Computed values

Sc2InN2 (I4/mmm) by r2SCAN → volume of the conventional unit cell (Z = 2) 145.9 Å³
CsCl-type ScCo by PET-OMat-S+D3(BJ) (machine-learned potential) → volume of the conventional unit cell 29.12 Å³, number of formula units Z 1
zircon-type lutetium arsenate by HSE06 → volume of the conventional unit cell 304.1 Å³, number of formula units Z 4
sodium beryllium phosphide (NaBeP) (F4̄3m) by LAK → volume of the conventional unit cell 177.5 Å³, number of formula units Z 4, volume per atom 14.79 Å³
Fe₄Ni₅ intermetallic (I4/mmm) by r2SCAN+rVV10 → volume of the conventional unit cell (18 atoms) 199.0 Å³
santarosaite (copper metaborate) by PBE → volume of the conventional unit cell 764.4 Å³, number of atoms in the cell 84, volume per atom 9.100 Å³
CaZnMg2O4 (Pmm2) by PBEsol → volume of the conventional unit cell 84.30 Å³, number of formula units Z 1
CaCu₂Ga₂ intermetallic (P4/nmm) by r2SCAN → volume of the conventional unit cell (10 atoms) 174.1 Å³, volume per atom 17.41 Å³
Ga₂SbAs (P4̄m2) by PBE → volume of the conventional unit cell 214.7 Å³, number of formula units Z 2
LiCdSeH (R3̄m) by PBEsol+D3(BJ) → volume of the conventional unit cell (hexagonal axes) 409.7 Å³, number of formula units Z 6
CsCl-type NiMn by MEAM (force field) → volume of the conventional unit cell (Z = 1) 23.36 Å³, volume per atom 11.68 Å³
L12-ordered Fe₃Pt by r2SCAN → volume of the conventional unit cell (Z = 1) 53.04 Å³
ReAu5 (Amm2) by r2SCAN → volume of the conventional unit cell (12 atoms) 205.5 Å³
C₂H₆Cu (P2₁/c) by r2SCAN+D3(BJ) → volume of the conventional unit cell 276.1 Å³, number of formula units Z 4
CsKH₂I₄ (I422) by r2SCAN+SOC → volume of the conventional unit cell (16 atoms) 632.2 Å³
FeCu₂Al₄ intermetallic (I4/mmm) by EAM (force field) → volume of the conventional unit cell 216.0 Å³, number of formula units Z 2, volume per atom 15.43 Å³
InN (F-43m) by TPSS → volume of the conventional unit cell 128.2 Å³, number of formula units Z 4
SC16 gallium(III) arsenide (Pa3̄) by r2SCAN → volume of the conventional unit cell 337.4 Å³, number of formula units Z 8
FePd2Ag (P4/mmm) by N12 → volume of the conventional unit cell (4 atoms) 58.38 Å³
Ta₄Nb₄NiBeSi₂ (P4) by r2SCAN → volume of the conventional unit cell 188.4 Å³, number of atoms in the cell 12
ZrVC2 (P4/mmm) by PBEsol → volume of the conventional unit cell 43.35 Å³, number of formula units Z 1
hafnium niobium nitride (HfNb₄N₅) (I4/mmm) by PBE → volume of the conventional unit cell (Z = 2) 220.5 Å³
RhCdAuZn₃ intermetallic (I4/mmm) by PBEsol → volume of the conventional unit cell 361.9 Å³, number of formula units Z 4, volume per atom 15.08 Å³
tungsten vanadium nitride (WVN₂) (P6̄m2) by rVV10 → volume of the conventional unit cell (4 atoms) 39.09 Å³
Si₂(CN₂)N₂ (Aea2) by r2SCAN+rVV10 → volume of the conventional unit cell 366.2 Å³, number of formula units Z 4
Zn₃TeS₂ (Cc) by r2SCANh → volume of the conventional unit cell (Z = 4) 534.7 Å³
Ti2VTeSe4 (P1) by r2SCAN+rVV10 → volume of the conventional unit cell (64 atoms) 1400 Å³
barium calcium sulfide (BaCaS₂) (C2/m) by r2SCAN → volume of the conventional unit cell 449.6 Å³, number of atoms in the cell 16
Cs2LiSbI6 (Fm-3m) by r2SCAN → volume of the conventional unit cell (40 atoms) 1732 Å³
NbW intermetallic (Imma) by r2SCAN → volume of the conventional unit cell (8 atoms) 133.9 Å³
Ge2Sb2Se5 (Cm) by PBEsol → volume of the conventional unit cell (Z = 2) 451.2 Å³, volume per atom 25.06 Å³
Cu₅Sn₄ intermetallic (I4/mmm) by PBEsol → volume of the conventional unit cell 311.2 Å³, number of atoms in the cell 18, volume per atom 17.29 Å³